Simulation summary

formula & symmetry & method & result \\
\hline
Ba2Ga3Si & P-6m2 & PET-OMAD-S (machine-learned potential) & polycrystalline shear modulus in the Voigt-Reuss-Hill approximation 27.59 GPa; Young's modulus (Voigt–Reuss–Hill average) 67.70 GPa; second-order elastic constant C11 82.35 GPa; second-order elastic constant C12 26.25 GPa; second-order elastic constant C13 23.04 GPa; second-order elastic constant C33 65.21 GPa \\
MgCd2ZnS4 & Pmm2 & PET-MAD-S 1.6+D3(BJ) (machine-learned potential) & polycrystalline shear modulus in the Voigt-Reuss-Hill approximation 20.27 GPa; Young's modulus (Voigt–Reuss–Hill average) 55.11 GPa; Poisson's ratio (Hill) 0.359; longitudinal wave velocity of the polycrystalline aggregate 4.783 km s⁻¹; speed of sound (shear waves, polycrystal) 2.240 km s⁻¹; Debye temperature derived from elastic moduli 265.0 K \\
SrTiN2O8 & C2/c & SevenNet-0+D3(BJ) (machine-learned potential) & polycrystalline shear modulus in the Voigt-Reuss-Hill approximation 42.48 GPa; Young's modulus (Voigt–Reuss–Hill average) 107.9 GPa; Poisson's ratio (Hill) 0.270; longitudinal wave velocity of the polycrystalline aggregate 6.187 km s⁻¹; speed of sound (shear waves, polycrystal) 3.474 km s⁻¹; Debye temperature derived from elastic moduli 510.5 K \\
BGa3Al3Sb7 & R3m & PET-OMat-S+D3(BJ) (machine-learned potential) & polycrystalline shear modulus in the Voigt-Reuss-Hill approximation 29.38 GPa; Young's modulus (Voigt–Reuss–Hill average) 74.94 GPa; second-order elastic constant C11 97.43 GPa; second-order elastic constant C12 35.26 GPa; second-order elastic constant C13 30.78 GPa; second-order elastic constant C33 112.7 GPa \\
RhCo3Al4 & P4/mmm & PET-OMat-S (machine-learned potential) & polycrystalline shear modulus in the Voigt-Reuss-Hill approximation 98.31 GPa; Young's modulus (Voigt–Reuss–Hill average) 249.0 GPa; second-order elastic constant C11 260.3 GPa; second-order elastic constant C12 140.3 GPa; second-order elastic constant C13 129.5 GPa; second-order elastic constant C33 279.5 GPa \\
Ti2AgNiAl2 & P-6m2 & PET-OMat-S (machine-learned potential) & polycrystalline shear modulus in the Voigt-Reuss-Hill approximation 50.09 GPa; Young's modulus (Voigt–Reuss–Hill average) 132.0 GPa; second-order elastic constant C11 225.4 GPa; second-order elastic constant C12 92.34 GPa; second-order elastic constant C13 81.65 GPa; second-order elastic constant C33 148.4 GPa \\
YAgO2 & P63/mmc & r2SCAN & polycrystalline shear modulus in the Voigt-Reuss-Hill approximation 30.33 GPa; Young's modulus (Voigt–Reuss–Hill average) 83.69 GPa; second-order elastic constant C11 179.3 GPa; second-order elastic constant C12 62.90 GPa; second-order elastic constant C13 78.34 GPa \\
Na2AgI3 & C2/m & MACE-MPA-0 (machine-learned potential) & polycrystalline shear modulus in the Voigt-Reuss-Hill approximation 7.60 GPa; Young's modulus (Voigt–Reuss–Hill average) 20.03 GPa; Poisson's ratio (Hill) 0.318; longitudinal wave velocity of the polycrystalline aggregate 2.515 km s⁻¹; speed of sound (shear waves, polycrystal) 1.300 km s⁻¹; Debye temperature derived from elastic moduli 135.2 K \\